Calculated properties

DFT-r2SCAN run on trigonal KCoZnH6 (No. 149) finished: hydrogen electric field gradient (Vzz) = 1.05 ×10²¹ V/m², EFG asymmetry (H) = 0.53, H NQCC (absolute value) = 0.072 MHz, H NQR frequency ν_NQR (highest line) = 0.064 MHz